DFT results

r2SCAN meta-GGA run on AgCuB2Se4 (I-4), temperature: 900, carriers: electrons, doping: 19 finished: ratio of the maximum n-type power factor along the best axis to the worst-axis power factor at the same carrier concentration (AMSET, 900 K) = 1.1, peak n-type ZT at 900 K with an assumed lattice thermal conductivity = 1.49, electron deformation potential = 3.6 eV, ε_∞ used in AMSET = 8.5, DC dielectric constant specified in the AMSET settings = 10.2, effective phonon energy for polar optical scattering = 32 meV